| Formula | Symmetry | Method | Upper bound on the polarization switching barrier [meV atom⁻¹] | Upper limit on the depth of the polar energy well [meV atom⁻¹] | Upper limit on the intrinsic ferroelectric switching field E_sw [MV/cm] | E_nonpolar − E_polar [meV atom⁻¹] |
|---|---|---|---|---|---|---|
| γ-BaAlF5 | - | r2SCAN meta-GGA | 190 | 17.1 | 209 | 17.1 |
| Zn(IO3)2 | P21, #4 | r2SCAN meta-GGA | 382 | 210 | 117 | 210 |
| Ag2HgSiS4 | Pmn21 | r2SCAN meta-GGA | 227 | 227 | 45.4 | 227 |